First-principles data

Within optB88-vdW, the (1 0 0) facet of ferruccite (NaBF4) (t_film = 3.4 Å) is found to have a conduction band minimum below the vacuum level of 1.82 eV.

Holes in TaGa3 (I4/mmm) was studied in HSE06+SOC, where its peak thermoelectric power factor per relaxation time at 300 K equals 3.0 ×10¹⁰ W/(m K² s), its peak thermoelectric power factor per relaxation time at 600 K equals 6.4 ×10¹⁰ W/(m K² s) and its peak thermoelectric power factor per relaxation time at 900 K equals 7.6 ×10¹⁰ W/(m K² s).

Within DFT (r2SCAN), Ca3Sn (Pm-3m, #221) is found to have a magnetization M of 0.00 Bohr magnetons per atom.

Within r²SCAN+SOC, Al_Mg (site 1 of 2) in MgCd2ZnO4 (Cm, #8) (substitution level 1/4) (remark: doubtful: it includes the strain energy of another functional's geometry) is found to have a substitution energy of -1.11 eV.

Within r²SCAN+U, KTP-type KVO(PO4) is found to have a shortest P–O distance of 1.53 Å, a shortest V–O distance of 1.67 Å and a shortest K–O distance of 2.69 Å.

Free holes in Ag2Ta4O11 (R-3c, #167) was studied in HSE06+SOC, where its 900 K Seebeck coefficient when doped to 1e+18 carriers per cubic centimeter equals 835 uV/K, its 900 K Seebeck coefficient when doped to 1e+19 carriers per cubic centimeter equals 637 uV/K, its 900 K Seebeck coefficient when doped to 1e+20 carriers per cubic centimeter equals 439 uV/K and its 900 K Seebeck coefficient when doped to 1e+21 carriers per cubic centimeter equals 242 uV/K.

Within PET-OMat-S (machine-learned potential), SrCdAgSn2 (I-4m2, #119) is found to have a wavenumber of the lowest-lying optical phonon at the Brillouin zone centre (negative if imaginary) of 18.77 1/cm.

Within r²SCAN with HSE06 band edges, Zn on Ta's site in B-Ta2O5 (C2/c) (remark: further charges may be stable) is found to have an ε(+1/+2) − E_v of 1.29 eV, an E_c − ε(+1/+2) of 3.40 eV, an ε(-3/+1) − E_v of 1.49 eV and an E_c − ε(-3/+1) of 3.21 eV.

Na4CdOF4 (P4/mmm) was studied in DFT (r2SCAN), where its B_0 equals 72 GPa.

A two-dimensional (2D) nanosheet of ordered In0.75Ga0.25Te (uniaxial strain of -0.75% parallel to the shortest primitive vector) was studied in DFT (PBEsol), where its harmonic mean of the directional hole effective masses equals 0.263 m0, its energy difference ΔE with respect to the unstrained lattice equals 0.337 meV per atom and its σ_2D (uniaxial, tensile positive) equals -0.349 N/m.

LaAg3Sb2 (P-3m1) was studied in hybrid DFT (HSE06), where its computed gap between the highest occupied and lowest unoccupied levels equals 0.119 eV.

CsLiSnCl6 (P312, #149) was studied in r²SCAN+rVV10, where its shortest Sn–Cl distance equals 2.45 Å, its shortest Li–Cl distance equals 2.54 Å and its shortest Cs–Cl distance equals 3.42 Å.